DFT results

Task: estimate the r2SCAN+U result for orthorhombic O4 Si1 V2 [Pnma] (at 600 K).
Answer: median free path of the heat carriers 33 nm, median group speed of heat-conducting phonon modes 3.9 km/s and τ_median of heat-conducting phonons 7.7 ps

Task: estimate the r2SCAN with HSE06 band edges result for interstitial O in Al2Si2O7 [C2/c].
Answer: number of unpaired electrons in the +1 charge state 1, number of unpaired electrons in the 0 charge state 0.00, number of unpaired electrons in the -1 charge state 1 and number of unpaired electrons in the -2 charge state 0.00

Q: What does r2SCAN with HSE06 band edges give for tetragonal Ge1 Hf3 O8 [I-42m]?
A: The p-type pinning level above the valence band edge is 1.56 eV and the n-type Fermi-level limit below the conduction band edge is 2.05 eV.

Task: estimate the r²SCAN result for a (0 0 1) slab of orthorhombic Rh1 Ta1 [Pmma] (9.6 Å film).
Answer: surface energy γ 2.49 J/m2

Q: What does r²SCAN give for tetragonal Au2 O4 Sr1 [I41/a] (at 300 K)?
A: The wavenumber below which modes carry 50% of the heat in a polycrystal with 100 nm grains is 70 cm-1 and the wavenumber below which modes carry 90% of the heat in a polycrystal with 100 nm grains is 169 cm-1.

Q: What does HSE06 + spin-orbit coupling give for Al0.875Ga0.125Sb/InAs on InAs(001)?
A: The conduction-band edge of InAs above that of Al0.875Ga0.125Sb is -1.34 eV, the valence-band edge of Al0.875Ga0.125Sb above that of InAs is 0.279 eV, the calculated band gap Eg of Al0.875Ga0.125Sb is 1.36 eV and the calculated band gap Eg of InAs is 0.300 eV.

Task: estimate the r²SCAN result for hexagonal B1 Bi1 Zr2 [P63/mmc].
Answer: unscreened intraband plasma energy 4.58 eV, minimum unscreened ħω_p over polarizations 4.25 eV, lowest-energy plasmon 6.51 eV, LSPR quality factor −ε′/ε″ (λ = 633 nm) 0.16, solar absorptance αs (opaque) 44 % and VLT (10 nm film) 27 %

Task: estimate the HSE06 + spin-orbit coupling result for electrons in LaBi5O9 [Cm].
Answer: Seebeck coefficient at 900 K and a carrier concentration of 1e+18 cm⁻³ -674 μV/K, Seebeck coefficient at 900 K and a carrier concentration of 1e+19 cm⁻³ -475 μV/K, Seebeck coefficient at 900 K and a carrier concentration of 1e+20 cm⁻³ -278 μV/K and Seebeck coefficient at 900 K and a carrier concentration of 1e+21 cm⁻³ -100 μV/K

Q: What does r²SCAN give for Cl on O's site next to Ge on Zr's site in monoclinic ZrO2 [P21/c]?
A: The binding energy Eb (Cl_O^• + Ge_Zr^× → (Cl_O–Ge_Zr)^•, isolated defects minus complex) is 1.19 eV and the binding energy Eb (Cl_O^• + Ge_Zr′′ → (Cl_O–Ge_Zr)′, isolated defects minus complex) is 1.08 eV.

Q: What does r2SCAN+rVV10 give for amorphous B0.45Al0.32Y0.23O1.5 (remark: a learned potential made the glass)?
A: The electronic contribution to the dielectric constant is 2.83 and the static dielectric constant is 8.57.

Q: What does r2SCAN+rVV10 with HSE06 band edges give for F-43m GaN(100) on Fm-3m PbPo(100)?
A: The conduction-band edge of GaN above that of PbPo is 0.93 eV.

Task: estimate the r2SCAN+rVV10 result for triclinic C12H16Br2CuN4O2 [P-1].
Answer: ∂Eg/∂p -67.1 meV/GPa, calculated dE_g/d ln V 0.83 eV, calculated change in the smallest direct energy gap per unit volumetric strain 0.74 eV and incompressibility K 12.4 GPa

Task: estimate the PBEsol result for the neutral V_O defect (site 1 of 2) in monoclinic Na5 O6 Pu1 [C2/m] (36-atom cell).
Answer: total spin moment ms of the cell 5 μB

Q: What does r²SCAN give for cubic C1 Ho1 Rh3 [Pm-3m]?
A: The electronic DOS at the Fermi energy is 0.090 per eV per atom.

Q: What does r2SCAN + spin-orbit coupling give for orthorhombic Ag1 O4 Pd1 Rh1 [Imma] (remark: The undoped crystal's own electrons and holes change the coefficient by 10 μV/K or more up to 10¹⁸ per cm³ at 300 K, up to 10²⁰ at 600 K and up to 10²¹ at 900 K, and the second set's often at heavier doping and lower temperature too. Those values, of which some even have their sign reversed, hang on the gap, and on giving electrons and holes the same relaxation time. r2SCAN usually makes a gap too narrow. HSE06 gives these bands a gap of 1.21 eV)?
A: The Sa (undoped, 300 K) is -417 μV/K, the Sa (undoped, 600 K) is -267 μV/K, the Sa (undoped, 900 K) is -205 μV/K, the Sb (undoped, 300 K) is -170 μV/K, the Sb (undoped, 600 K) is -156 μV/K and the Sb (undoped, 900 K) is -114 μV/K.

Q: What does r2SCANh give for tetragonal Be1 Cd4 S5 [I-4]?
A: The calculated energy band gap is 2.64 eV.